We ran PBEsol on TiTaNb2C4 in P4/mmm (remark: without LO-TO splitting) and found that its top optical phonon is 618 cm⁻¹.

When Ir1 Mn2 in Pnma (double counting: fixed, kelvin: 600) is calculated with PBEsol+DMFT at 600 K with a fixed double counting, the magnetic ions' share of the states at the poorer edge of the gap by DMFT, taken as 0 if there is no gap or a wide band sets it is 0.0 %.